DFT results

tetragonal SrLa2S2F4 (space group No. 139)
functional: DFT-HSE06
cell volume V (18 atoms): 325.3 Å³

SrCaAs2 (space group P-6m2)
functional: PET-MAD-S 1.6+D3(BJ) (machine-learned potential)
cell volume V: 112.7 Å³
number of formula units Z: 1
volume per atom: 28.18 Å³

Ti2V4Zn3N3 (space group C2/c)
functional: DFT-r2SCAN
unit cell volume: 567.8 Å³
number of formula units Z: 4

orthorhombic Rh5Be6Zn (space group No. 71)
functional: DFT-r2SCAN
conventional cell volume (Z = 2): 253.2 Å³